DFT results

Calculations on Ba2Ca2P2O (space group I4/mmm) with r2SCAN+rVV10 yield a S_vib at 50 K of 25.9 J/(mol K), a S_vib at 100 K of 79.8 J/(mol K), a S_vib at 200 K of 168.7 J/(mol K), a S_vib at 298 K of 230.3 J/(mol K), a S_vib at 600 K of 347.2 J/(mol K) and a S_vib at 1000 K of 435.4 J/(mol K). Calculations on TiSi2C3 (space group No. 156) with PBEsol yield a lowest Γ-point phonon frequency excluding acoustic modes (imaginary reported as negative) of 128.4 cm^-1, an average linear CTE at 300 K of 2.233 ×10⁻⁶ K⁻¹, a linear thermal expansion coefficient perpendicular to the c axis at 300 K of 2.013 ×10⁻⁶ K⁻¹, a c-axis coefficient of thermal expansion (CTE) at 300 K of 2.673 ×10⁻⁶ K⁻¹, a Grüneisen γ(300 K) of 0.587 and a heat capacity at constant pressure (300 K) of 91.92 J/(mol K). Calculations on NbAgGa2 (space group No. 123) with r2SCAN yield an energy above hull (E_hull) of 101 meV per atom, a cohesion energy of 3.93 eV per atom, a density of states at the Fermi energy of 0.23 per eV per atom, an unrenormalised electronic heat capacity coefficient of 2.12 mJ/(mol K²) and a density of 8.74 g/cm3. With r2SCAN, we obtain for Y6CoAs2 (space group No. 44) an energy above hull (E_hull) of 87 meV per atom, a cohesion energy of 4.66 eV per atom, a density of states at the Fermi energy of 0.45 per eV per atom, an unrenormalised electronic heat capacity coefficient of 9.45 mJ/(mol K²) and a density of 5.53 g/cm3. With r2SCAN, we obtain for SrCoGe2 (space group No. 63) an energy above hull (E_hull) of 84 meV per atom, a cohesion energy of 3.93 eV per atom, a density of states at the Fermi energy of 0.48 per eV per atom, an unrenormalised electronic heat capacity coefficient of 4.52 mJ/(mol K²) and a density of 6.24 g/cm3. Calculations on Sr16PdSn7O32 (space group P2/m) (temperature: 300) with PET-OMAD, anharmonic (SCPH), at 300 K, on a structure that the potential relaxed and DFT didn't yield a volume at 300 K from SCPH with a machine-learned potential of 14.81 Å³ per atom and a vibrational entropy at 300 K from SCPH with a machine-learning potential of 1411 J/(mol K). Calculations on CaIrAl (space group No. 57) with r2SCAN yield an energy above hull (E_hull) of 35 meV per atom, a cohesion energy of 4.98 eV per atom, a density of states at the Fermi energy of 0.38 per eV per atom, an unrenormalised electronic heat capacity coefficient of 2.70 mJ/(mol K²), a density of 7.10 g/cm3 and a formation energy with SOC of -0.695 eV per atom. With PBEsol+DMFT, we obtain for Nb2VCN2 (space group No. 8) a γ of 8.364 mJ/(mol K²). With r2SCAN, we obtain for CaCuP2O7 (space group No. 14) a S_vib at 50 K of 10 J/(mol K), a S_vib at 100 K of 43 J/(mol K), a S_vib at 200 K of 118 J/(mol K), a S_vib at 298 K of 182 J/(mol K), a S_vib at 600 K of 330 J/(mol K) and a S_vib at 1000 K of 456 J/(mol K). Calculations on Mn3Pd12Zn (space group P4/mmm) with r2SCAN yield an energy above hull (E_hull) of 15 meV per atom, a cohesion energy of 4.12 eV per atom, a density of states at the Fermi energy of 0.86 per eV per atom, an unrenormalised electronic heat capacity coefficient of 32.5 mJ/(mol K²) and a density of 10.6 g/cm3. Calculations on Ag5CuBr8 (space group No. 82) with r2SCAN+U+rVV10 yield an energy above hull (E_hull) of 37 meV per atom, a density of states at the Fermi energy of 0.82 per eV per atom, an unrenormalised electronic heat capacity coefficient of 26.9 mJ/(mol K²) and a density of 5.76 g/cm3. Calculations on LuAg2 (space group No. 139) with r2SCAN yield an energy above hull (E_hull) of 0.0 meV per atom, a cohesion energy of 3.67 eV per atom, a density of states at the Fermi energy of 0.32 per eV per atom, an unrenormalised electronic heat capacity coefficient of 2.28 mJ/(mol K²) and a density of 10.78 g/cm3. Calculations on BaPd2Ga2 (space group No. 14) with r2SCAN yield an energy above hull (E_hull) of 0.0 meV per atom, a cohesion energy of 3.92 eV per atom, a density of states at the Fermi energy of 0.41 per eV per atom, an unrenormalised electronic heat capacity coefficient of 4.85 mJ/(mol K²) and a density of 7.09 g/cm3. With PET-OMAD-S (machine-learned potential), we obtain for ordered Hf0.5Zr0.5B2 (space group No. 191) an entropy at 298.15 K of 42.30 J/(mol K). With PBEsol+DMFT, we obtain for Ti3MoAl2 (space group No. 123) (under an applied pressure of 8 GPa) a γ of 9.924 mJ/(mol K²). Calculations on Hf3RhO (space group No. 63) with first-order quasi-harmonic phonons in HSE06 (with r2SCAN's k-mesh correction) yield a coefficient of linear thermal expansion αL at 300 K, averaged over directions (HSE06 hybrid functional) of 10.5 ×10⁻⁶ K⁻¹, a Grüneisen γ (300 K, HSE06) of 2.31, a rate of pressure rise with temperature at constant volume (HSE06, 300 K) of 5.53 MPa/K, a HSE06 bulk modulus (Reuss average) at 300 K of 170.9 GPa, a HSE06 isobaric heat capacity at 300 K of 120.5 J/(mol K) and a HSE06 equilibrium volume at 300 K with phonon contributions of 16.46 Å³ per atom. With r2SCAN, we obtain for IrPd2Sn4 (space group No. 166) an energy above hull (E_hull) of 70 meV per atom, a cohesion energy of 4.40 eV per atom, a density of states at the Fermi energy of 0.33 per eV per atom, an unrenormalised electronic heat capacity coefficient of 5.46 mJ/(mol K²), a density of 9.95 g/cm3 and a formation energy with SOC of -0.334 eV per atom. Calculations on amorphous Si73Ba21Y6 oxynitride with 60% N with r2SCAN+rVV10 (remark: a learned potential made the glass) yield a vibrational entropy at 300 K of 1.88 k_B per atom and a zero-point vibrational energy of 94.5 meV per atom. Calculations on Ba5(BO3)3(CN) (space group C2221) with r2SCAN yield a Cv (T = 50 K) of 106 J/(mol K), a Cv (T = 100 K) of 211 J/(mol K), a Cv (T = 200 K) of 300 J/(mol K), a Cv (T = 298 K) of 346 J/(mol K), a Cv (T = 600 K) of 416 J/(mol K) and a Cv (T = 1000 K) of 448 J/(mol K). Calculations on Rh2As (space group No. 225) with r2SCAN, harmonic yield a ratio of upper to lower edge energy of the lowest-energy phonon gap with the r2SCAN meta-GGA (taken as 1 if gapless) of 1.08, a DFT-r2SCAN zero point energy of 34.0 meV per atom and a vibrational contribution to the entropy at 298 K using the r²SCAN functional of 91.8 J/(mol K). With r2SCAN, we obtain for Rh5IrZn4 (space group No. 123) an energy above hull (E_hull) of 53 meV per atom, a cohesion energy of 4.32 eV per atom, a density of states at the Fermi energy of 0.54 per eV per atom, an unrenormalised electronic heat capacity coefficient of 12.8 mJ/(mol K²), a density of 11.98 g/cm3 and a formation energy with SOC of -0.305 eV per atom. With r2SCAN+U, we obtain for NiTiF6 (space group R-3) a Cv (T = 50 K) of 26.4 J/(mol K), a Cv (T = 100 K) of 75.2 J/(mol K), a Cv (T = 200 K) of 135.2 J/(mol K), a Cv (T = 298 K) of 162.4 J/(mol K), a Cv (T = 600 K) of 188.8 J/(mol K) and a Cv (T = 1000 K) of 195.2 J/(mol K). Calculations on Ag2ZnSnTe3S (space group No. 8) with r2SCAN+rVV10 yield a S_vib at 50 K of 76.8 J/(mol K), a S_vib at 100 K of 162.4 J/(mol K), a S_vib at 200 K of 280.0 J/(mol K), a S_vib at 298 K of 355.2 J/(mol K), a S_vib at 600 K of 491.2 J/(mol K) and a S_vib at 1000 K of 592.8 J/(mol K). With r2SCAN+rVV10, we obtain for amorphous Si66B34 oxynitride with 39% N (remark: a learned potential made the glass; the cells have voids) a vibrational entropy at 300 K of 1.40 k_B per atom and a zero-point vibrational energy of 116 meV per atom.